Calculated properties

a (001)-oriented Ni2Ge3O8 surface (space group No. 12) (top layer half a plane of Ge, then O) was studied in r²SCAN+U, where its E_CBM − E_SS (lowest unoccupied surface state) equals 0.15 eV and its isotropic part of the surface stress tensor (positive for tension) equals -4.9 N/m.